Computed values

GaGeLaRh₂ [I4mm, No. 107] was studied in r²SCAN+D3(BJ)-ATM+SOC, where its D(E) averaged from about 0.4 eV below to about 0.4 eV above E_F equals 0.469 states/eV per atom.
Within SG4, the point defect Bi_Sn (site 1 of 4) in Au₃CuSn₄ [P3̄m1, No. 164] (1 out of 24) is found to have a D(E) averaged from about 0.4 eV below to about 0.4 eV above E_F of 0.365 states/eV per atom.
GaIr₂Sn [P6̄m2, No. 187] was studied in GGA-PBEsol, where its D(E) averaged from about 0.4 eV below to about 0.4 eV above E_F equals 0.479 states/eV per atom.
Within MS-B86bl, the point defect Hf_La (site 4 of 4) in AgAu₃La₄ [Pm, No. 6] (1 out of 16) is found to have a D(E) averaged from about 0.4 eV below to about 0.4 eV above E_F of 0.851 states/eV per atom.